Simulation summary

Y3NiPd (space group R3) was studied in DFT (r2SCAN), where its unit cell volume (hexagonal axes, Z = 9) equals 1060 Å³ and its volume per atom equals 23.55 Å³. tin(IV) oxide (space group C2/m) was studied in DFT (r2SCAN), where its unit cell volume equals 336.5 Å³ and its number of atoms in the cell equals 24. CaTa$_{2}$N$_{4}$ (space group Cmcm) was studied in DFT (r2SCAN), where its unit cell volume (28 atoms) equals 332.6 Å³. Within DFT (PBEsol), SnSi$_{4}$CGe$_{4}$ (space group Cm) is found to have a unit cell volume of 393.0 Å³ and a number of atoms in the cell of 20. Within DFT (r2SCAN), Ru$_{3}$Cu$_{2}$Al$_{5}$ (space group P2/m) is found to have a unit cell volume (10 atoms) of 131.3 Å³ and a volume per atom of 13.13 Å³. V2PtSi2 (space group P4/mbm) was studied in vdW-DF3-opt2, where its unit cell volume (10 atoms) equals 134.4 Å³. 2H-indium monoarsenide was studied in DFT (PBEsol), where its unit cell volume equals 112.8 Å³ and its number of formula units Z equals 2. normal spinel dimagnesium titanate was studied in hybrid DFT (HSE06), where its unit cell volume equals 586.3 Å³ and its number of atoms in the cell equals 56.